Task: estimate the HSE06 hybrid DFT result for K3Tl3MgBr8 (R-3m, rhombohedral).
Answer: calculated band gap 4.30 eV

Task: estimate the HSE06 hybrid DFT result for TlThBr5 (Immm, orthorhombic).
Answer: calculated band gap 3.95 eV

Task: estimate the HSE06 hybrid DFT result for Au2SiO3 (P212121, orthorhombic).
Answer: calculated band gap 2.58 eV

Task: estimate the r²SCAN+rVV10 result for Ta4ReWMnCr (Pmm2) (1 + 1 superlattice).
Answer: calculated band gap 0.00 eV

Task: estimate the HSE06 hybrid DFT result for NdHBr2 (P63/mmc, hexagonal) (remark: 4f levels left out).
Answer: calculated band gap 4.58 eV

Task: estimate the HSE06 hybrid DFT result for Ca4Mn4O11 (P21, monoclinic).
Answer: calculated band gap 2.47 eV

Task: estimate the HSE06 hybrid DFT result for Cu2HgSiSeS2Te (Cm, monoclinic).
Answer: calculated band gap 1.18 eV

Q: What does HSE06+D3(BJ) give for C26H8I2F14N2O4 (P-1)?
A: The calculated band gap is 2.44 eV.